Calculated properties

crystal; symmetry; case; functional; Seebeck coefficient at 900 K (doping 1e+18 per cm³) [μV/K]; Seebeck coefficient at 900 K (doping 1e+19 per cm³) [μV/K]; Seebeck coefficient at 900 K (doping 1e+20 per cm³) [μV/K]; Seebeck coefficient at 900 K (doping 1e+21 per cm³) [μV/K]
Zn2MoO4(SeO3); P21; electrons; r2SCAN+SOC; -805; -607; -408; -209